compound, symmetry, system, method, remark, result, lab value
Sn2TeSe6, C2/m, "sheet, 2 layers", PET-OMat-S+D3(BJ) (machine-learned potential), -, cleavage energy 0.38 J/m2, -
ScRhPdPt, "Pmmm, orthorhombic", -, r2SCAN, -, perceptual lightness L* 78; CIE 1976 a* coordinate -3; CIELAB yellow-blue coordinate b* -6; CIELAB chroma C* 7, -
Sr3Cu4Ga4, "I-43m, cubic", -, r2SCAN, -, perceptual lightness L* 83; CIE 1976 a* coordinate -7; CIELAB yellow-blue coordinate b* 4; CIELAB chroma C* 8, -
Er2CuGe4O12, "P-1, triclinic", -, r2SCAN, -, formation energy -2.31 eV/atom, -
Ca3Y3MnS8, "R-3m, rhombohedral", -, HSE06, -, theoretical bandgap energy 0.00 eV, -
La2Pt3Si5, "Ibam, orthorhombic", -, r2SCAN, -, La 5d PDOS at EF (states/eV/La atom) 0.29; La 4f PDOS at EF (states/eV/La atom) 0.085; Pt 5d PDOS at EF (states/eV/Pt atom) 0.18; Si 3p PDOS at EF (states/eV/Si atom) 0.20, -
rhombohedral Y2Fe17N3, "R-3m, rhombohedral", -, r2SCAN+SOC, -, orbital moment μL of N for spins parallel to the c axis 0.002 Bohr magnetons, -
GdPS4, I41/acd, -, r2SCAN, -, maximum integrated spin magnetization within an atomic sphere 6.99 Bohr magnetons; min E(other magnetic orders) − min E(altermagnetic orders) -0.7 meV per magnetic atom, -
"film of largely disordered RuY on a-ZrO2, with 4.5 interfacial O atoms per nm²", -, -, r2SCAN with HSE06 band edges, a learned potential made the glass; doubtful, ΦBp 4.402 eV, -
Cd2SnGeAs4, "Aem2, orthorhombic", -, HSE06, -, theoretical bandgap energy 0.00 eV, -
"Si3N4 (0001) (P6_3/m)/GaP (111)A (F-43m) stack, lattice match 2", -, -, r2SCAN+rVV10, -, work of separation per unit area 2.25 J/m2; minimum distance across the interface d_min 1.91 Å; dipole-induced potential shift at the interface 1.53 eV, -
LuNiB4, Pbam, -, r2SCAN, -, density 8.34 g/cm3; formation energy with respect to competing phases -8 meV atom⁻¹; energy of cohesion 6.22 eV/atom; DOS at EF 0.29 per eV per atom, -
TlCdScF6, "Imma, orthorhombic", -, r2SCAN, -, mean atomic volume 18.6 A^3/atom, -
S_As at the TiN(001)/In0.5Ga0.5As(001) interface, -, areal density 1.44 × 10¹⁴ cm⁻², r2SCAN, the Fermi level reaches a band edge; an idealized interface; this method failed its lab check on Si and Ge, electron SBH -0.12 eV; valence-band Schottky barrier 0.41 eV, -
BaPtBiO6, P312, +1% uniaxial strain along [11-20], PBEsol, -, softest optical mode frequency at q = 0 (negative if unstable) 88.90 cm⁻¹, -
Si/SiGe (46.875% Ge) (substrate: Si0.75Ge0.25(110)), -, -, HSE06+SOC, -, conduction band offset ΔEc (positive if lower in Si) 0.213 eV; valence band offset ΔEv (positive if lower in Si0.53125Ge0.46875) -0.383 eV; theoretical band gap of Si 1.05 eV; theoretical band gap of Si0.53125Ge0.46875 0.882 eV, -
Ir3Si7, "Im-3m, cubic", -, r2SCAN, -, elastic modulus c11 363 GPa; elastic modulus c12 128 GPa; elastic modulus c44 133 GPa, -
MoNiGe, "Pnma, orthorhombic", -, r2SCAN, -, volume-normalised absorption cross-section of a small spherical particle in water over 400–700 nm 12 μm²/μm³; volume-normalised absorption cross-section of a small spherical particle in water over 700–1350 nm 4.4 μm²/μm³, -
CsCd4As3, "P4/mmm, tetragonal", -, r2SCAN+rVV10, -, shear modulus 18.3 GPa; modulus of elasticity in tension 46.4 GPa; Poisson's ratio (μ) 0.27; density 6.14 g/cm3; incompressibility K 32.0 GPa; elastic anisotropy (universal index) 0.53, -
amorphous In0.76Ga0.12Sn0.12Ox, -, -, r2SCAN+rVV10, a learned potential made the glass, density 6.726 g/cm3; modulus of elasticity in tension 109.773 GPa; average number of nearest neighbors per cation 5.582; average bond length d_avg 2.124 Å; E_form -1.809 eV/atom, -
Al2BN2As, "P3m1, trigonal", -, MACE-MPA-0 (machine-learned potential), -, formation energy -0.63 eV/atom, -
SrCeVO4, "I4mm, tetragonal", -, r2SCAN+U, -, mean atomic volume 13.4 A^3/atom, -
ScMg2In3, "P-1, triclinic", -, r2SCAN, -, electronic density of states at the Fermi level N(EF) 0.48 per eV per atom, -
WSi2N4 monolayer/Ti3C2Cl2, -, -, r2SCAN+rVV10, -, Wad (unrelaxed) 0.292 J/m2; interfacial spacing 3.26 Å; work function Φ of the contact 4.75 eV; vacuum level shift on adding the 2D layer -0.0184 eV, -
Ba(N3)2, P21/m, -, HSE06, -, formation energy -0.10 eV/atom, formation enthalpy -22.2 kJ/mol (298 K)
CaYBiSe4, "P2/m, monoclinic", -, r2SCAN+rVV10, -, shear modulus 29.0 GPa; modulus of elasticity in tension 71.7 GPa; Poisson's ratio (μ) 0.24; density 5.47 g/cm3; incompressibility K 44.5 GPa; elastic anisotropy (universal index) 0.69, -
m-HfO2, -, Al–vacancy complex (AlHf–VO), r2SCAN, -, "association energy (Al_Hf⁰ + v_O⁺² ⇌ (Al_Hf–v_O)⁺², energy released on pairing) 0.89 eV; association energy (Al_Hf⁻¹ + v_O⁺² ⇌ (Al_Hf–v_O)⁺¹, energy released on pairing) 1.21 eV; association energy (Al_Hf⁻¹ + v_O⁺¹ ⇌ (Al_Hf–v_O)⁰, energy released on pairing) 0.58 eV; association energy (Al_Hf⁻¹ + v_O⁰ ⇌ (Al_Hf–v_O)⁻¹, energy released on pairing) 0.05 eV; association energy (Al_Hf⁻¹ + v_O⁻¹ ⇌ (Al_Hf–v_O)⁻², energy released on pairing) -0.22 eV", -
Fe5Cu, "Cmmm, orthorhombic", -, r2SCAN, -, plasma frequency 5.78 eV; root mean square (RMS) electron velocity on the Fermi surface 4.21 ×10⁵ m/s; ρ0λ product 9.07 ×10⁻¹⁶ Ω m²; plasma frequency along the direction where it is lowest 5.73 eV; Drude plasma energy (maximum over directions) 5.85 eV; resistivity scaling figure of merit ρλ for the best axis 7.02 ×10⁻¹⁶ Ω m², -
Sc3Au2Zn7, R-3m, -, r2SCAN, -, real dielectric function ε1(633 nm) -5.2; ε″(633 nm) 9.0, -
interface between Ru (0001) and ZrSiO4 (100), -, -, r2SCAN+rVV10, -, interfacial separation 2.03 Å, -
LaCo2PaO6, "R-3, rhombohedral", -, r2SCAN+U, -, E above hull 156 meV atom⁻¹; density 6.51 g/cm3; SOC-corrected formation energy -2.800 eV/atom, -
Hf5Ga2C3, "R-3m, rhombohedral", at 4 gigapascals, r2SCAN, -, density of states N(E) averaged over approximately EF ± 0.2 eV 0.216 states/eV per atom, -